Task: estimate the r2SCAN+rVV10 result for Np3TlRb4Se8 (#166).
Answer: energy above hull 16 meV/atom, cohesive energy 4.16 eV/atom, states at Fermi level 0.30 per eV per atom, unenhanced Sommerfeld coefficient 11.2 mJ/(mol K²), density 6.13 g/cm³ and formation energy with spin-orbit coupling -1.487 eV/atom

Q: What does r2SCAN give for LuEu2S3 (#164)?
A: The energy above hull is 6 meV/atom, the cohesive energy is 5.27 eV/atom, the states at Fermi level is 0.30 per eV per atom, the unenhanced Sommerfeld coefficient is 4.20 mJ/(mol K²) and the density is 6.96 g/cm³.

Task: estimate the r2SCAN result for Ni5Zn2GeB2 (P4/mbm).
Answer: energy above hull 64 meV/atom, cohesive energy 4.46 eV/atom, states at Fermi level 0.44 per eV per atom, unenhanced Sommerfeld coefficient 10.3 mJ/(mol K²) and density 8.24 g/cm³

Task: estimate the r2SCAN result for Au2PdSr5 (#140).
Answer: energy above hull 32 meV/atom, cohesive energy 3.06 eV/atom, states at Fermi level 0.63 per eV per atom, unenhanced Sommerfeld coefficient 11.76 mJ/(mol K²), density 5.94 g/cm³ and formation energy with spin-orbit coupling -0.577 eV/atom

Q: What does r2SCAN give for CuPd3Fe2 (#123)?
A: The energy above hull is 28 meV/atom, the cohesive energy is 4.38 eV/atom, the states at Fermi level is 0.66 per eV per atom, the unenhanced Sommerfeld coefficient is 9.36 mJ/(mol K²) and the density is 10.08 g/cm³.

Task: estimate the r2SCAN result for La2Co5AlB2 (P4/mbm).
Answer: energy above hull 228 meV/atom, cohesive energy 4.86 eV/atom, states at Fermi level 0.28 per eV per atom, unenhanced Sommerfeld coefficient 6.7 mJ/(mol K²) and density 7.67 g/cm³

Q: What does r2SCAN give for MnMoTi3 (#63)?
A: The energy above hull is 30 meV/atom, the cohesive energy is 4.65 eV/atom, the states at Fermi level is 1.08 per eV per atom, the unenhanced Sommerfeld coefficient is 12.75 mJ/(mol K²) and the density is 6.18 g/cm³.

Q: What does r2SCAN+rVV10 give for Au6SrBa8 (#148)?
A: The energy above hull is 53 meV/atom, the cohesive energy is 3.42 eV/atom, the states at Fermi level is 0.56 per eV per atom, the unenhanced Sommerfeld coefficient is 19.8 mJ/(mol K²), the density is 6.17 g/cm³ and the formation energy with spin-orbit coupling is -0.571 eV/atom.

Q: What does r2SCAN give for TiRhPtAu (I-4m2)?
A: The energy above hull is 58 meV/atom, the cohesive energy is 5.45 eV/atom, the states at Fermi level is 0.49 per eV per atom, the unenhanced Sommerfeld coefficient is 4.60 mJ/(mol K²), the density is 14.77 g/cm³ and the formation energy with spin-orbit coupling is -0.652 eV/atom.

Task: estimate the r2SCAN result for MgAg3Ga2 (Cmmm).
Answer: energy above hull 43 meV/atom, cohesive energy 2.71 eV/atom, states at Fermi level 0.30 per eV per atom, unenhanced Sommerfeld coefficient 4.26 mJ/(mol K²) and density 7.85 g/cm³

Task: estimate the r2SCAN result for Cu3NiMg4 (#123).
Answer: energy above hull 60 meV/atom, cohesive energy 2.96 eV/atom, states at Fermi level 0.34 per eV per atom, unenhanced Sommerfeld coefficient 6.40 mJ/(mol K²) and density 4.86 g/cm³

Task: estimate the r2SCAN result for InRh4La2Ge3 (#115).
Answer: energy above hull 34 meV/atom, cohesive energy 5.24 eV/atom, states at Fermi level 0.66 per eV per atom, unenhanced Sommerfeld coefficient 15.6 mJ/(mol K²) and density 8.80 g/cm³